{"compound": "Ti2CSe", "space_group": "R3m", "method": "r²SCAN", "unscreened intraband plasma energy [eV]": 2.03, "lowest principal unscreened plasma frequency [eV]": 1.69, "first (lowest) plasmon energy [eV]": 21.86, "total solar absorptance of an opaque surface [%]": 51, "light transmittance τv of a 10 nm layer [%]": 35, "spectral width of the indefinite-permittivity range [eV]": 0.00}
{"compound": "Sb1 Sc2 Te1", "space_group": "Pmmn", "method": "GGA-PBEsol", "ΔHf [eV/atom]": -1.14}
{"compound": "Ag1 Cu1 Ge1 Mg1 Te4", "space_group": "I-4", "method": "r²SCAN", "ΔHf [eV/atom]": -0.31}
{"compound": "β-MgSO4", "system": "holes in the valence band", "method": "r2SCAN + spin-orbit coupling", "thermopower at 900 K for a doping level of 1e+18 cm⁻³ [μV K⁻¹]": 804, "thermopower at 900 K for a doping level of 1e+19 cm⁻³ [μV K⁻¹]": 606, "thermopower at 900 K for a doping level of 1e+20 cm⁻³ [μV K⁻¹]": 408, "thermopower at 900 K for a doping level of 1e+21 cm⁻³ [μV K⁻¹]": 210}
{"compound": "Co2 Fe1 Ni4 Pd1", "space_group": "P-4m2", "system": "neutral Fe-on-Pd antisite (FePd), supercell size: 32 atoms, reference: pure elements", "method": "r²SCAN", "E_f [eV]": -0.03}
{"compound": "Ir1 Ti4 Zn3", "space_group": "P4/mmm", "method": "r²SCAN", "D(EF) with spin-orbit interaction [per eV per atom]": 0.58, "cohesive energy Ec including the spin-orbit interaction [eV/atom]": 4.08}
{"compound": "Al2 Hg1 Se1 Te3", "space_group": "P1", "system": "Sb incorporated on the Se sublattice (SbSe), site fraction 1/5", "method": "r²SCAN", "substitutional energy [eV]": 2.06}
{"compound": "VCoPd", "space_group": "C2/m", "method": "r²SCAN", "maximum spin moment within an atomic sphere [μB]": 1.59}
{"compound": "ordered Mg0.5Cd0.5S", "space_group": "R3m", "system": "+0.5% [0001] uniaxial strain", "method": "GGA-PBEsol", "V/N [Å³ per atom]": 23.7}
{"compound": "Ca2 Cu1 O6 W1", "space_group": "P2_1/c", "method": "r²SCAN", "remark": "elastically unstable", "44 component of the elastic stiffness tensor in Voigt notation [GPa]": 95.6, "55 component of the elastic stiffness tensor in Voigt notation [GPa]": 79.4, "66 component of the elastic stiffness tensor in Voigt notation [GPa]": -49.3, "15 component of the elastic stiffness tensor in Voigt notation [GPa]": 10.0, "25 component of the elastic stiffness tensor in Voigt notation [GPa]": -5.1, "35 component of the elastic stiffness tensor in Voigt notation [GPa]": 16.7}
{"compound": "Ga2 In5 Sc4", "space_group": "P2/m", "method": "r²SCAN", "Sc 3d partial density of states at the Fermi level per eV per Sc atom": 0.87, "In 5s partial density of states at the Fermi level per eV per In atom": 0.030, "In 5p partial density of states at the Fermi level per eV per In atom": 0.27, "Ga 4s partial density of states at the Fermi level per eV per Ga atom": 0.022, "Ga 4p partial density of states at the Fermi level per eV per Ga atom": 0.19}
{"compound": "LaRu3Ga2", "space_group": "P6/mmm", "method": "r²SCAN", "V/N [Å³ per atom]": 17.6}